First-principles data

| Compound | Symmetry | Functional | Result |
|---|---|---|---|
| SrZnNi2F8 | Cmmm | r2SCAN+U | hole mass (along a) 3.8 m_e; hole mass (along b) 40 m_e |
| Ca3Hf3MoN8 | R-3m | r²SCAN | hole mass (in the ab plane) 0.37 m_e; hole mass (along c) 2.2 m_e |
| CaTa2O6 | C2/m | r²SCAN | hole mass (at 11° from the normal to the bc plane) 0.92 m_e; hole mass (at 11° from c) 1.9 m_e; hole mass (along b) 19 m_e |
| AgInGe2O6 | C2/c | r²SCAN | hole mass (at 19° from [101]) 6.8 m_e; hole mass (along b) 10 m_e; hole mass (at 17° from [10−1]) 14 m_e |
| IrBrCl6 | C2/c | r2SCAN+rVV10 | hole mass (along b) 2.0 m_e; hole mass (at 8° from the normal to the bc plane) 4.7 m_e; hole mass (at 8° from c) 16 m_e |
| C32H30N4O10 | P-1 | r2SCAN+rVV10 | hole mass (at 2° from a) 5.7 m_e |
| Tl4Dy3TmS8 | R-3m | r2SCAN+rVV10 | hole mass (in the ab plane) 0.61 m_e; hole mass (along c) 0.20 m_e |
| C10H10Cl10Cu3N2 | P-1 | r2SCAN+rVV10 | hole mass (at 6° from the normal to the bc plane) 41 m_e |
| AlPoCl | Pnnm | r2SCAN+rVV10 | hole mass (along c) 0.17 m_e; hole mass (along a) 1.0 m_e; hole mass (along b) 3.3 m_e |
| C20H12MnN2O4 | C2/c | r2SCAN+rVV10 | hole mass (along a) 7.2 m_e; hole mass (along b) 19 m_e |
| Rb4MnBr7 | C2/m | r2SCAN+U+rVV10 | hole mass (at 14° from the normal to the bc plane) 2.1 m_e; hole mass (along b) 20 m_e; hole mass (at 14° from c) 24 m_e |
| LiAg5F6 | C2/m | r²SCAN | hole mass (at 4° from [10−1]) 1.1 m_e; hole mass (at 10° from [101]) 6.2 m_e; hole mass (along b) 6.6 m_e |
| Li2SrPbO4 | I-42m | r²SCAN | hole mass (in the ab plane) 2.3 m_e; hole mass (along c) 5.9 m_e |
| Tl2LaTbSe4 | P2/m | r2SCAN+rVV10 | hole mass (normal to the ab plane) 0.21 m_e; hole mass (along a) 0.46 m_e; hole mass (along b) 0.46 m_e |
| KInSnCl6 | P312 | r2SCAN+rVV10 | hole mass (in the ab plane) 6.8 m_e; hole mass (along c) 4.2 m_e |
| BaCrP2O7 | P-1 | r2SCAN+U | hole mass (along b) 8.8 m_e |